| compound | space group | functional | result |
|---|---|---|---|
| TlMgBiBr<sub>6</sub> | P312, No. 149 | DFT-LDA | bulk modulus B<sub>0</sub> 22 GPa |
| Al<sub>2</sub>B<sub>6</sub>N<sub>5</sub>P<sub>3</sub> | P3m1, No. 156 | PET-OMAD-S (machine-learned potential) | elastic stiffness constant C<sub>44</sub> 125.5 GPa; Voigt-Reuss-Hill Poisson ratio ν<sub>VRH</sub> 0.243; isotropic aggregate V<sub>P</sub> 10.90 km s⁻¹; transverse sound velocity v<sub>t</sub> of the polycrystalline aggregate 6.357 km s⁻¹; Debye characteristic temperature from elastic data 1001 K |